Calculated properties

MACE-MPA-0 (machine-learned potential) predicts that SnZn$_{4}$SiO$_{8}$ in I-4 has a volume of the unit cell of 360.9 Å³ and a number of formula units Z of 2. HISS predicts that Zr$_{2}$Ge in I4/mcm has a volume of the unit cell of 237.9 Å³ and a number of atoms in the cell of 12.